Simulation summary

We ran DFT-r2SCAN on Ag2Cr2SnS6 (C2/m) and found that its elastic stiffness C46 is 2.5 GPa. We ran r2SCAN+U on LiCr(PO4)(OH) (P-1) and found that its hole effective mass at 8° from the b axis is 1.7 m₀, its mh* at 20° from [111] is 4.1 m₀ and its mh* at 10° from [10−1] is 46 m₀. When MnRuP (P-62m) is calculated with DFT-r2SCAN, the maximum ρλ over the transport axes is 46.8 ×10⁻¹⁶ Ω m² and the transport spin polarization is -56 %. When Ti2NbRh2Al5 (P4/mbm) is calculated with DFT-r2SCAN, the mean Bader effective charge QB of Ti is 1.36 e, the mean Bader effective charge QB of Nb is -0.06 e, the mean Bader effective charge QB of Rh is -3.53 e and the mean Bader effective charge QB of Al is 0.88 e. When Hg6Zn3Cd3Se4Te8 (C2) is calculated with DFT (LDA) (remark: doubtful: it includes the strain energy of another functional's geometry), the mixing energy relative to Hg3Zn3Se2Te4 and Hg3Cd3Se2Te4 in the Pmm2 structure is -2.519 meV/atom. When SrBi2O4 (C2/m) is calculated with r2SCAN+D3(BJ), the mean interatomic distance between strontium and its 7 nearest neighbouring atoms is 2.609 Å. We ran r2SCAN shifted to the HSE06 gap on RbCm(SO4)2 (P2/c) and found that its direct optical absorption onset E_onset at 1 μm⁻¹ is 7.05 eV, its calculated absorption onset relative to the band gap is 0.04 eV, its direct optical absorption onset E_onset at 10 μm⁻¹ is 7.61 eV, its α_dir(589 nm) is 0.00 per μm and its ideal solar conversion efficiency of a 0.5 micron thick PV cell without phonon-assisted absorption is 0.0 %. We ran r2SCAN+rVV10 on 2H-MoTe2 (at 300 kelvin) and found that its median velocity of phonons carrying heat along the best-conducting direction is 1.9 km s⁻¹ and its median τph (heat carriers, highest-κ direction) is 35 ps. When K2MgNpO6 (Fm-3m) is calculated with DFT-r2SCAN, the average QTAIM atomic volume of K is 16.7 Å³, the average QTAIM atomic volume of Mg is 4.8 Å³, the average QTAIM atomic volume of Np is 12.7 Å³ and the average QTAIM atomic volume of O is 14.3 Å³. We ran DFT-r2SCAN on RbNa5As2 (Immm) (+1% biaxial strain parallel to (010)) and found that its calculated smallest valence-to-conduction band gap at the same k-point is 0.218 eV. When electrons in AgCuAl2Te4 (I-4) is calculated with HSE06 + spin-orbit coupling, the max. power factor/τ (T = 300 K) is 16 ×10¹⁰ W/(m K² s), the max. power factor/τ (T = 600 K) is 47 ×10¹⁰ W/(m K² s) and the max. power factor/τ (T = 900 K) is 75 ×10¹⁰ W/(m K² s). When a dilute Pt solute in eta2-CuAl is calculated with DFT-r2SCAN (remark: it replaces Cu; with a chemical potential of -0.32 eV for the replaced atom), the solution energy referenced to the solute's elemental chemical potential is -2.20 eV. When TaNb2W (P4/mmm) is calculated with DFT-r2SCAN, the average QTAIM atomic volume of Ta is 17.6 Å³, the average QTAIM atomic volume of Nb is 15.7 Å³ and the average QTAIM atomic volume of W is 20.6 Å³. When Cs2Te5 (Cmcm) (at 300 kelvin) is calculated with r2SCAN+rVV10, the lattice thermal conductivity (κl) along [100] is 0.59 W/mK, the κL along b is 0.46 W/mK and the κph ∥ c is 0.88 W/mK. We ran r2SCAN+rVV10 on Rb3AgMg2Br9 (P-3m1) and found that its m(Ag) is 0.28 μB. When AgGa9Al2 (C2/m) is calculated with DFT-r2SCAN, the spectral position of the reflectivity minimum is 700 nm and the R at the reflectance dip is 80 %.